Task: estimate the DFT-r2SCAN result for KNa₃O₄Ti (P1̄, #2).
Answer: volume per atom 15.7 Å^3/atom

Task: estimate the SG4 result for As₃Ga₄N (Cm, #8).
Answer: E_form -0.17 eV/atom